First-principles data

Task: estimate the mBEEF result for Pd2Si in P-62m.
Answer: density of electronic states g(E) within roughly 0.2 eV on either side of the Fermi level 0.194 states/eV per atom